Simulation summary

Task: estimate the DFT (r2SCAN) result for cubic YZn<sub>2</sub> (Fd-3m, No. 227).
Answer: ħω_p 4.16 eV, Fermi velocity v<sub>F</sub> (rms) 4.96 ×10⁵ m/s and product of electrical resistivity ρ and carrier mean free path λ 14.8 ×10⁻¹⁶ Ω m²

Task: estimate the r2SCAN+rVV10 result for cubic Ba<sub>4</sub>Sb<sub>3</sub> (I-43d, No. 220).
Answer: ħω_p 1.55 eV, Fermi velocity v<sub>F</sub> (rms) 1.77 ×10⁵ m/s and product of electrical resistivity ρ and carrier mean free path λ 42.9 ×10⁻¹⁶ Ω m²

Task: estimate the DFT (r2SCAN) result for orthorhombic Ti<sub>6</sub>Fe<sub>5</sub>Ni (Cmmm, No. 65).
Answer: ħω_p 3.91 eV, Fermi velocity v<sub>F</sub> (rms) 3.99 ×10⁵ m/s, product of electrical resistivity ρ and carrier mean free path λ 13.8 ×10⁻¹⁶ Ω m², minimum plasma energy ħω_p 3.83 eV, largest intraband plasma frequency 4.04 eV and resistivity–mean free path product along the best axis 13.1 ×10⁻¹⁶ Ω m²

Task: estimate the DFT (r2SCAN) result for hexagonal TiMn<sub>6</sub>Ge<sub>6</sub> (P6/mmm, No. 191).
Answer: ħω_p 2.97 eV, Fermi velocity v<sub>F</sub> (rms) 3.94 ×10⁵ m/s, product of electrical resistivity ρ and carrier mean free path λ 24.4 ×10⁻¹⁶ Ω m², minimum plasma energy ħω_p 2.46 eV, largest intraband plasma frequency 3.79 eV and resistivity–mean free path product along the best axis 17.0 ×10⁻¹⁶ Ω m²

Task: estimate the DFT (r2SCAN) result for orthorhombic SrCuGa<sub>2</sub>Si (Imm2, No. 44).
Answer: ħω_p 4.60 eV, Fermi velocity v<sub>F</sub> (rms) 8.39 ×10⁵ m/s, product of electrical resistivity ρ and carrier mean free path λ 20.4 ×10⁻¹⁶ Ω m², minimum plasma energy ħω_p 3.23 eV, largest intraband plasma frequency 5.39 eV and resistivity–mean free path product along the best axis 14.9 ×10⁻¹⁶ Ω m²

Task: estimate the DFT (r2SCAN) result for Mg4Zn2In (R-3m).
Answer: ħω_p 6.63 eV, Fermi velocity v<sub>F</sub> (rms) 9.79 ×10⁵ m/s, product of electrical resistivity ρ and carrier mean free path λ 11.4 ×10⁻¹⁶ Ω m², minimum plasma energy ħω_p 6.62 eV, largest intraband plasma frequency 6.65 eV and resistivity–mean free path product along the best axis 11.3 ×10⁻¹⁶ Ω m²

Task: estimate the DFT (r2SCAN) result for tetragonal CaNi<sub>4</sub>P<sub>2</sub> (P4<sub>2</sub>/mnm, No. 136).
Answer: ħω_p 3.35 eV, Fermi velocity v<sub>F</sub> (rms) 2.94 ×10⁵ m/s, product of electrical resistivity ρ and carrier mean free path λ 14.4 ×10⁻¹⁶ Ω m², minimum plasma energy ħω_p 3.10 eV, largest intraband plasma frequency 3.81 eV and resistivity–mean free path product along the best axis 12.3 ×10⁻¹⁶ Ω m²

Task: estimate the DFT (r2SCAN) result for monoclinic Zr<sub>4</sub>Co<sub>2</sub>Al<sub>5</sub> (P2/m, No. 10).
Answer: ħω_p 2.44 eV, Fermi velocity v<sub>F</sub> (rms) 3.06 ×10⁵ m/s, product of electrical resistivity ρ and carrier mean free path λ 26.8 ×10⁻¹⁶ Ω m², minimum plasma energy ħω_p 1.92 eV, largest intraband plasma frequency 3.19 eV and resistivity–mean free path product along the best axis 16.2 ×10⁻¹⁶ Ω m²

Task: estimate the DFT (r2SCAN) result for FePt2O6 (P-31m).
Answer: ħω_p 1.03 eV, Fermi velocity v<sub>F</sub> (rms) 1.09 ×10⁵ m/s, product of electrical resistivity ρ and carrier mean free path λ 54.8 ×10⁻¹⁶ Ω m², minimum plasma energy ħω_p 0.91 eV, largest intraband plasma frequency 1.24 eV and resistivity–mean free path product along the best axis 38.6 ×10⁻¹⁶ Ω m²

Task: estimate the DFT (r2SCAN) result for cubic Y<sub>4</sub>NiIn (F-43m, No. 216).
Answer: ħω_p 1.51 eV, Fermi velocity v<sub>F</sub> (rms) 1.46 ×10⁵ m/s and product of electrical resistivity ρ and carrier mean free path λ 34.6 ×10⁻¹⁶ Ω m²

Q: What does DFT (r2SCAN) give for Sr3Cu2Sn7 (Cmmm)?
A: The ħω_p is 3.70 eV, the Fermi velocity v<sub>F</sub> (rms) is 6.12 ×10⁵ m/s, the product of electrical resistivity ρ and carrier mean free path λ is 23.9 ×10⁻¹⁶ Ω m², the minimum plasma energy ħω_p is 2.54 eV, the largest intraband plasma frequency is 4.38 eV and the resistivity–mean free path product along the best axis is 17.8 ×10⁻¹⁶ Ω m².

Q: What does DFT (r2SCAN) give for monoclinic Sr<sub>5</sub>PtAg (P2<sub>1</sub>/m, No. 11)?
A: The ħω_p is 1.94 eV, the Fermi velocity v<sub>F</sub> (rms) is 2.83 ×10⁵ m/s, the product of electrical resistivity ρ and carrier mean free path λ is 40.2 ×10⁻¹⁶ Ω m², the minimum plasma energy ħω_p is 1.63 eV, the largest intraband plasma frequency is 2.19 eV and the resistivity–mean free path product along the best axis is 32.7 ×10⁻¹⁶ Ω m².

Q: What does DFT (r2SCAN) give for tetragonal CaSc<sub>2</sub>Ru (P4/mmm, No. 123)?
A: The ħω_p is 3.28 eV, the Fermi velocity v<sub>F</sub> (rms) is 4.43 ×10⁵ m/s, the product of electrical resistivity ρ and carrier mean free path λ is 21.5 ×10⁻¹⁶ Ω m², the minimum plasma energy ħω_p is 2.79 eV, the largest intraband plasma frequency is 4.08 eV and the resistivity–mean free path product along the best axis is 15.1 ×10⁻¹⁶ Ω m².

Task: estimate the DFT (r2SCAN) result for orthorhombic Rh<sub>5</sub>IrAl<sub>6</sub> (Cmmm, No. 65).
Answer: ħω_p 4.72 eV, Fermi velocity v<sub>F</sub> (rms) 6.80 ×10⁵ m/s, product of electrical resistivity ρ and carrier mean free path λ 18.2 ×10⁻¹⁶ Ω m², minimum plasma energy ħω_p 4.61 eV, largest intraband plasma frequency 4.80 eV and resistivity–mean free path product along the best axis 17.5 ×10⁻¹⁶ Ω m²

Q: What does DFT (r2SCAN) give for orthorhombic La<sub>2</sub>Mg<sub>4</sub>NiCu (Amm2, No. 38)?
A: The ħω_p is 2.93 eV, the Fermi velocity v<sub>F</sub> (rms) is 3.99 ×10⁵ m/s, the product of electrical resistivity ρ and carrier mean free path λ is 24.4 ×10⁻¹⁶ Ω m², the minimum plasma energy ħω_p is 2.27 eV, the largest intraband plasma frequency is 3.67 eV and the resistivity–mean free path product along the best axis is 16.4 ×10⁻¹⁶ Ω m².

Task: estimate the DFT (r2SCAN) result for tetragonal Rh<sub>2</sub>Ir (I4/mmm, No. 139).
Answer: ħω_p 9.22 eV, Fermi velocity v<sub>F</sub> (rms) 6.55 ×10⁵ m/s, product of electrical resistivity ρ and carrier mean free path λ 4.02 ×10⁻¹⁶ Ω m², minimum plasma energy ħω_p 8.43 eV, largest intraband plasma frequency 9.59 eV and resistivity–mean free path product along the best axis 3.72 ×10⁻¹⁶ Ω m²